First-principles data

Th-Sn compound Th5Sn3 in P63/mcm / r2SCAN / tin electric field gradient (V_zz): -6.78 ×10²¹ V/m² / EFG asymmetry parameter η at the Sn site: 0.90
calcium ruthenium boride (CaRu3B2) in P6/mmm / r2SCAN / calcium electric field gradient (V_zz): 5.29 ×10²¹ V/m² / EFG asymmetry parameter η at the Ca site: 0.00 / Ca NQCC (absolute value): 5.22 MHz / highest zero-field quadrupole resonance frequency of the Ca nuclei: 1.12 MHz / ruthenium electric field gradient (V_zz): 9.42 ×10²¹ V/m² / EFG asymmetry parameter η at the Ru site: 0.90
Ba2LaCo2TaO8 in P2/m / r2SCAN+U / tantalum electric field gradient (V_zz): -28.7 ×10²¹ V/m² / EFG asymmetry parameter η at the Ta site: 0.05 / Ta NQCC (absolute value): 2197 MHz / highest zero-field quadrupole resonance frequency of the Ta nuclei: 471 MHz
Sc5MgAg6 in Immm / r2SCAN / magnesium electric field gradient (V_zz): -0.20 ×10²¹ V/m² / EFG asymmetry parameter η at the Mg site: 0.40 / Mg NQCC (absolute value): 0.981 MHz / highest zero-field quadrupole resonance frequency of the Mg nuclei: 0.286 MHz
Zr-Nb-Cr compound ZrNbCr in Imma / r2SCAN / zirconium electric field gradient (V_zz): -1.63 ×10²¹ V/m² / EFG asymmetry parameter η at the Zr site: 0.41 / Zr NQCC (absolute value): 6.95 MHz / highest zero-field quadrupole resonance frequency of the Zr nuclei: 2.02 MHz / niobium electric field gradient (V_zz): -4.03 ×10²¹ V/m² / EFG asymmetry parameter η at the Nb site: 0.98
Mg8Rh2Ga in C2/m / r2SCAN / rhodium electric field gradient (V_zz): 1.67 ×10²¹ V/m² / EFG asymmetry parameter η at the Rh site: 0.20 / gallium electric field gradient (V_zz): 6.70 ×10²¹ V/m² / EFG asymmetry parameter η at the Ga site: 0.64 / Ga NQCC (absolute value): 27.7 MHz / highest zero-field quadrupole resonance frequency of the Ga nuclei: 14.8 MHz
KLuZnS3 in Cmcm / r2SCAN / potassium electric field gradient (V_zz): 0.46 ×10²¹ V/m² / EFG asymmetry parameter η at the K site: 0.63 / K NQCC (absolute value): 0.675 MHz / highest zero-field quadrupole resonance frequency of the K nuclei: 0.359 MHz / lutetium electric field gradient (V_zz): 11.8 ×10²¹ V/m² / EFG asymmetry parameter η at the Lu site: 0.30
RbCuCl4 in C2/c / r2SCAN+rVV10 / rubidium electric field gradient (V_zz): 1.67 ×10²¹ V/m² / EFG asymmetry parameter η at the Rb site: 0.61 / Rb NQCC (absolute value): 5.39 MHz / highest zero-field quadrupole resonance frequency of the Rb nuclei: 2.86 MHz / copper electric field gradient (V_zz): -13.8 ×10²¹ V/m² / EFG asymmetry parameter η at the Cu site: 0.03
Zr3RhPt2Zn2Al in Amm2 / r2SCAN / aluminum electric field gradient (V_zz): -0.22 ×10²¹ V/m² / EFG asymmetry parameter η at the Al site: 0.92 / Al NQCC (absolute value): 0.764 MHz / highest zero-field quadrupole resonance frequency of the Al nuclei: 0.205 MHz
yttrium nickel zinc germanide (YNiZnGe2) in I-4m2 / r2SCAN / zinc electric field gradient (V_zz): -0.90 ×10²¹ V/m² / EFG asymmetry parameter η at the Zn site: 0.00 / Zn NQCC (absolute value): 2.65 MHz / highest zero-field quadrupole resonance frequency of the Zn nuclei: 0.795 MHz / germanium electric field gradient (V_zz): 6.49 ×10²¹ V/m² / EFG asymmetry parameter η at the Ge site: 0.51
In-Ga compound In6Ga in C2/m / r2SCAN / gallium electric field gradient (V_zz): -6.12 ×10²¹ V/m² / EFG asymmetry parameter η at the Ga site: 0.17 / Ga NQCC (absolute value): 25.3 MHz / highest zero-field quadrupole resonance frequency of the Ga nuclei: 12.7 MHz
sodium indium chromium sulfide (NaInCr4S8) in F-43m / r2SCAN / sodium electric field gradient (V_zz): 0.00 ×10²¹ V/m² / indium electric field gradient (V_zz): 0.00 ×10²¹ V/m² / chromium electric field gradient (V_zz): -1.28 ×10²¹ V/m² / EFG asymmetry parameter η at the Cr site: 0.00 / Cr NQCC (absolute value): 4.64 MHz / highest zero-field quadrupole resonance frequency of the Cr nuclei: 2.32 MHz
Ti-Mn-Co compound Ti4MnCo3 in P4/mmm / r2SCAN / manganese electric field gradient (V_zz): 2.23 ×10²¹ V/m² / EFG asymmetry parameter η at the Mn site: 0.00 / Mn NQCC (absolute value): 17.8 MHz / highest zero-field quadrupole resonance frequency of the Mn nuclei: 5.34 MHz
Na3Al(HPO4)(PO4)(OH) in C2/m / r2SCAN / aluminum electric field gradient (V_zz): 1.44 ×10²¹ V/m² / EFG asymmetry parameter η at the Al site: 0.79 / Al NQCC (absolute value): 5.12 MHz / highest zero-field quadrupole resonance frequency of the Al nuclei: 1.40 MHz
Sc-Rh-Cu compound Sc3Rh2Cu in P4/mmm / r2SCAN / rhodium electric field gradient (V_zz): 1.50 ×10²¹ V/m² / EFG asymmetry parameter η at the Rh site: 0.00 / copper electric field gradient (V_zz): 0.83 ×10²¹ V/m² / EFG asymmetry parameter η at the Cu site: 0.00 / Cu NQCC (absolute value): 4.43 MHz / highest zero-field quadrupole resonance frequency of the Cu nuclei: 2.22 MHz
Ti5PtSb3 in P63/mcm / r2SCAN / antimony electric field gradient (V_zz): 4.98 ×10²¹ V/m² / EFG asymmetry parameter η at the Sb site: 0.44 / Sb NQCC (absolute value): 65.4 MHz / highest zero-field quadrupole resonance frequency of the Sb nuclei: 18.9 MHz